Calculated properties

[an independent-particle absorption spectrum (r2SCAN, shifted to HSE06's gap)] Zn8Te7Se (space group No. 216): E(α = 1 μm⁻¹) = 1.95 eV, long-wavelength birefringence in the independent-particle approximation = 0.000, difference in optical absorption threshold between polarizations = 0.00 eV, long-wavelength refractive index (IPA) = 2.69, electronic contribution to the relative permittivity at the independent-particle level = 7.26, theoretical maximum solar cell efficiency for a film 100 nm thick = 8.8 %
[r2SCAN meta-GGA] VFe6Ge (space group P4/mmm): V magnetic moment = -1.60 μB, Ge magnetic moment = -0.07 μB
[r2SCAN meta-GGA] FeGdNaH6 (space group No. 216): magnetic moment = 0.78 Bohr magnetons per atom
[r2SCAN+rVV10] C30H22Fe2N4O4 (space group P-1): closest H–C contact distance = 1.08 Å, closest C–O contact distance = 1.17 Å, closest N–C contact distance = 1.19 Å, closest Fe–C contact distance = 2.02 Å
[HSE06 hybrid DFT] Zr2N2Se (space group P63/mmc), C on N's site: trap level Et − Ev (2+/3+) = 0.10 eV, trap depth Ec − Et (2+/3+) = 1.06 eV
[r2SCAN+SOC] Mo3WTe2S6 (space group No. 187), free holes (remark: The undoped crystal's own electrons and holes change the coefficient by 10 μV/K or more up to 10²⁰ per cm³ at 300 K, up to 10²⁰ at 600 K and up to 10²¹ at 900 K, and the second set's often at heavier doping and lower temperature too. Those values, of which some even have their sign reversed, hang on the overlap, and on giving electrons and holes the same relaxation time. r2SCAN can close a real gap): S at carrier concentration 1e+18 cm⁻³ and T = 600 K = 10 uV/K, S at carrier concentration 1e+19 cm⁻³ and T = 600 K = 11 uV/K, S at carrier concentration 1e+20 cm⁻³ and T = 600 K = 25 uV/K, S at carrier concentration 1e+21 cm⁻³ and T = 600 K = 31 uV/K
[r2SCAN+rVV10] Ag3Rb2CsSb2 (space group No. 166): magnitude of the Rb quadrupole coupling constant = 10.8 MHz, highest ν_NQR(Rb) = 5.41 MHz, main component Vzz of the EFG tensor at Ag = -18.1 ×10²¹ V/m², Ag-site field-gradient asymmetry parameter = 0.13, main component Vzz of the EFG tensor at Sb = 5.87 ×10²¹ V/m², Sb-site field-gradient asymmetry parameter = 0.00
[HSE06 hybrid DFT] LiCs3Ge4 (space group No. 62): calculated direct band gap = 1.63 eV, calculated SOC-corrected band gap = 1.63 eV
[r2SCAN+U] TlCeMo2O8 (space group P-3m1): closest Mo–O contact distance = 1.72 Å, closest Ce–O contact distance = 2.37 Å, closest Tl–O contact distance = 2.97 Å
[r2SCAN meta-GGA] InNbTa2 (space group No. 123): ratio of absorption cross-section to particle volume for a small sphere suspended in water at wavelengths of 400 to 700 nm = 10 μm²/μm³, ratio of absorption cross-section to particle volume for a small sphere suspended in water at wavelengths of 700 to 1350 nm = 3.7 μm²/μm³
[r2SCAN+SOC] Hf15BaO31 (space group No. 1): valence-band spin splitting Δv = 0.00 meV, SOC-induced conduction-band spin splitting = 37 meV
[r2SCAN+rVV10] GaCoMoC (space group No. 186): E_form = -0.06 eV atom⁻¹